Compound & Space group & System & Method & Result \\
\hline
VMoNi10 & P-1 & - & LDA (VWN) & near-Fermi-level density of states (DOS, window half-width ≈ 0.4 eV) 1.066 states/eV per atom \\
Ni2In-type SrF2 & - & p-type carriers & r2SCAN + SOC & Seebeck coefficient (1e+18 cm⁻³ doping, 600 K) 802 uV/K; Seebeck coefficient (1e+19 cm⁻³ doping, 600 K) 604 uV/K; Seebeck coefficient (1e+20 cm⁻³ doping, 600 K) 406 uV/K; Seebeck coefficient (1e+21 cm⁻³ doping, 600 K) 218 uV/K \\
SnI2O6F2 & P2_1 & - & r2SCAN+rVV10 & 5s-projected electron count per Sn site in the occupied bands 0.6; Sn 5s-band center vs. VBM (occupied states) -6.86 eV; 5p-projected electron count per Sn site in the occupied bands 0.8; Sn 5p-band center vs. VBM (occupied states) -4.46 eV; 5p-projected electron count per I site in the occupied bands 2.2; I 5p-band center vs. VBM (occupied states) -4.87 eV \\
WPt6In & P4/mmm & - & r2SCAN & net spin moment 0.08 Bohr magnetons per atom \\